* Ta4SrO11 (P6322): G0W0 with the Bethe-Salpeter equation (from r2SCAN) (remark: estimated for the indirect exciton, with the direct one at 4.98 eV) calculated optical band gap (G0W0-BSE) 4.85 eV